Simulation summary

r2SCAN meta-GGA gives fct iron platinum (FePt) an isochoric heat capacity (50 K) of 16.0 J/(mol K), an isochoric heat capacity (100 K) of 33.8 J/(mol K), an isochoric heat capacity (200 K) of 44.8 J/(mol K), an isochoric heat capacity (298 K) of 47.4 J/(mol K), an isochoric heat capacity (600 K) of 49.2 J/(mol K) and an isochoric heat capacity (1000 K) of 49.6 J/(mol K).
r2SCAN meta-GGA gives Sr5Mg4Al [P4/mmm] an energy above hull of 58 meV/atom, a cohesive energy of 2.00 eV/atom, a states at Fermi level of 0.81 per eV per atom, an unenhanced Sommerfeld coefficient of 19.1 mJ/(mol K²) and a density of 2.62 g/cm³.
r2SCAN+rVV10 gives Hf₀.₈₃Ti₀.₀₉Ta₀.₀₈O₂.₀₄ glass (remark: a learned potential made the glass) a vibrational entropy at 300 K of 2.41 k_B per atom and a zero-point energy of 68.8 meV/atom.
r2SCAN, quasi-harmonic to first order, at constant pressure, with the electrons' part, if any gives SrZn₂O₃ [Immm] a heat capacity at constant pressure at 300 K by r2SCAN of 130.8 J/(mol K).
r2SCAN meta-GGA gives Ba3Al4O9 [P-1] a vibrational entropy (50 K) of 34 J/(mol K), a vibrational entropy (100 K) of 99 J/(mol K), a vibrational entropy (200 K) of 224 J/(mol K), a vibrational entropy (298 K) of 328 J/(mol K), a vibrational entropy (600 K) of 560 J/(mol K) and a vibrational entropy (1000 K) of 752 J/(mol K).
r2SCAN meta-GGA gives AgMnIn₄S₈ [R3m] an energy above hull of 23 meV/atom, a cohesive energy of 3.54 eV/atom, a states at Fermi level of 0.20 per eV per atom, an unenhanced Sommerfeld coefficient of 6.6 mJ/(mol K²) and a density of 4.69 g/cm³.
r2SCAN meta-GGA gives Cu₆GaO₈ [Fm-3m] an energy above hull of 68 meV/atom, a cohesive energy of 4.16 eV/atom, a states at Fermi level of 0.04 per eV per atom, an unenhanced Sommerfeld coefficient of 1.5 mJ/(mol K²) and a density of 5.26 g/cm³.
PBEsol+DMFT gives Cu3AlS4 [I-42m] (+2.25% uniaxial strain along [001], other dimensions held) an electronic heat capacity coefficient γ of 15.208 mJ/(mol K²).
PBEsol+DMFT predicts that SrRhGa(100) [P4/nmm] (thickness t = 8.7 Å) has an electronic heat capacity coefficient γ of 3.732 mJ/(mol K²).
r2SCAN meta-GGA gives Ba₄PtTi₂O₁₀ [Cmce] a vibrational entropy (50 K) of 42 J/(mol K), a vibrational entropy (100 K) of 131 J/(mol K), a vibrational entropy (200 K) of 291 J/(mol K), a vibrational entropy (298 K) of 416 J/(mol K), a vibrational entropy (600 K) of 680 J/(mol K) and a vibrational entropy (1000 K) of 887 J/(mol K).
a learned potential, harmonic, on a structure that the potential relaxed and DFT didn't gives La₅Y₂Ga₇O₂₁ [R3] a ratio of the lowest phonon gap's upper edge to its lower (1 if there is no gap) by a learned potential of 1.05, a zero-point energy by a learned potential of 61.8 meV per atom and a vibrational entropy at 298 K by a learned potential of 728 J/(mol K).
r2SCAN+rVV10 predicts that Na6CaI8 [Fm-3m] has an isochoric heat capacity (50 K) of 210 J/(mol K), an isochoric heat capacity (100 K) of 312 J/(mol K), an isochoric heat capacity (200 K) of 356 J/(mol K), an isochoric heat capacity (298 K) of 366 J/(mol K), an isochoric heat capacity (600 K) of 372 J/(mol K) and an isochoric heat capacity (1000 K) of 374 J/(mol K).
r2SCAN meta-GGA predicts that CrGe (chromium monogermanide) [P2₁3] has a specific heat at 300 K of 0.395 J/(g K) and an electrons part of heat capacity of 0.6 J/(mol K).
r2SCAN meta-GGA predicts that NiZr2S4 [Fd-3m] has an energy above hull of 65 meV/atom, a cohesive energy of 5.48 eV/atom, a states at Fermi level of 0.22 per eV per atom, an unenhanced Sommerfeld coefficient of 3.64 mJ/(mol K²) and a density of 4.50 g/cm³.
PBEsol+DMFT gives W₂VSe₆ [C2/m] an electronic heat capacity coefficient γ of 27.279 mJ/(mol K²).
r2SCAN meta-GGA gives Sc3Pd12Ga [P4/mmm] an energy above hull of 11 meV/atom, a cohesive energy of 4.77 eV/atom, a states at Fermi level of 0.66 per eV per atom, an unenhanced Sommerfeld coefficient of 24.8 mJ/(mol K²) and a density of 9.96 g/cm³.